[r2SCAN] TmPtSn in No. 189 (remark: 4f levels left out): E above hull = 0.0 meV/atom, total DOS at the Fermi energy = 0.29 per eV per atom, unenhanced Sommerfeld coefficient γ = 2.01 mJ/(mol K²), D_calc = 12.74 g/cm³, formation energy with SOC = -1.174 eV atom⁻¹
[r2SCAN] Ca3PtN in No. 62: E above hull = 37 meV/atom, cohesive energy = 4.24 eV atom⁻¹, total DOS at the Fermi energy = 0.52 per eV per atom, unenhanced Sommerfeld coefficient γ = 6.20 mJ/(mol K²), D_calc = 5.15 g/cm³, formation energy with SOC = -0.867 eV atom⁻¹
[PBEsol+DMFT] FeCoSi in Pnma: electronic specific-heat coefficient γ = 19.902 mJ/(mol K²)
[r2SCAN+rVV10] AmTc2O8 in No. 164: E above hull = 16 meV/atom, cohesive energy = 5.45 eV atom⁻¹, total DOS at the Fermi energy = 0.18 per eV per atom, unenhanced Sommerfeld coefficient γ = 4.6 mJ/(mol K²), D_calc = 5.56 g/cm³, formation energy with SOC = -1.934 eV atom⁻¹
[r2SCAN] MgHfZrCu in P4mm: E above hull = 14 meV/atom, cohesive energy = 4.51 eV atom⁻¹, total DOS at the Fermi energy = 0.37 per eV per atom, unenhanced Sommerfeld coefficient γ = 3.48 mJ/(mol K²), D_calc = 7.54 g/cm³, formation energy with SOC = -0.100 eV atom⁻¹
[PBEsol+DMFT] ZrTi3N4 in No. 139: electronic specific-heat coefficient γ = 9.608 mJ/(mol K²)
[r2SCAN] ScMg2Au4Zn in No. 166: E above hull = 64 meV/atom, cohesive energy = 3.40 eV atom⁻¹, total DOS at the Fermi energy = 0.41 per eV per atom, unenhanced Sommerfeld coefficient γ = 7.76 mJ/(mol K²), D_calc = 11.21 g/cm³, formation energy with SOC = -0.589 eV atom⁻¹
[r2SCAN, harmonic] LaNi2Ge2 in No. 139: ratio of the frequencies just above and just below the lowest phonon gap in r2SCAN (1 for a gapless spectrum) = 1, zero-point energy (r2SCAN) = 27.5 meV/atom, S_vib(298 K, r2SCAN) = 185.0 J/(mol K)
[r2SCAN] Zr4TaGa3 in No. 140: E above hull = 8 meV/atom, cohesive energy = 5.47 eV atom⁻¹, total DOS at the Fermi energy = 0.65 per eV per atom, unenhanced Sommerfeld coefficient γ = 12.32 mJ/(mol K²), D_calc = 8.12 g/cm³, formation energy with SOC = -0.562 eV atom⁻¹
[r2SCAN] ZrV2Ru3 in P4/mmm: E above hull = 64 meV/atom, cohesive energy = 6.05 eV atom⁻¹, total DOS at the Fermi energy = 0.77 per eV per atom, unenhanced Sommerfeld coefficient γ = 10.86 mJ/(mol K²), D_calc = 9.31 g/cm³
[r2SCAN] Ga4As3P in No. 215: vibrational contribution to the entropy at 50 K = 24.0 J/(mol K), vibrational contribution to the entropy at 100 K = 76.8 J/(mol K), vibrational contribution to the entropy at 200 K = 173.6 J/(mol K), vibrational contribution to the entropy at 298 K = 244.0 J/(mol K), vibrational contribution to the entropy at 600 K = 376.8 J/(mol K), vibrational contribution to the entropy at 1000 K = 476.8 J/(mol K)
[r2SCAN+U] CrAmO4 in No. 141: E above hull = 103 meV/atom, total DOS at the Fermi energy = 0.31 per eV per atom, unenhanced Sommerfeld coefficient γ = 4.44 mJ/(mol K²), D_calc = 7.11 g/cm³, formation energy with SOC = -2.567 eV atom⁻¹
[r2SCAN] V6Si5 in No. 72: vibrational contribution to the entropy at 50 K = 6 J/(mol K), vibrational contribution to the entropy at 100 K = 40 J/(mol K), vibrational contribution to the entropy at 200 K = 139 J/(mol K), vibrational contribution to the entropy at 298 K = 223 J/(mol K), vibrational contribution to the entropy at 600 K = 398 J/(mol K), vibrational contribution to the entropy at 1000 K = 535 J/(mol K)
[r2SCAN] Ca6Ga5Al in Cmmm: E above hull = 74 meV/atom, cohesive energy = 2.95 eV atom⁻¹, total DOS at the Fermi energy = 0.43 per eV per atom, unenhanced Sommerfeld coefficient γ = 12.0 mJ/(mol K²), D_calc = 3.49 g/cm³
[r2SCAN] InNbSeS in No. 156: E above hull = 27 meV/atom, cohesive energy = 4.50 eV atom⁻¹, total DOS at the Fermi energy = 0.39 per eV per atom, unenhanced Sommerfeld coefficient γ = 3.68 mJ/(mol K²), D_calc = 5.92 g/cm³
[r2SCAN] Ba5Al5Si in No. 187: E above hull = 14 meV/atom, cohesive energy = 3.31 eV atom⁻¹, total DOS at the Fermi energy = 0.30 per eV per atom, unenhanced Sommerfeld coefficient γ = 7.8 mJ/(mol K²), D_calc = 4.09 g/cm³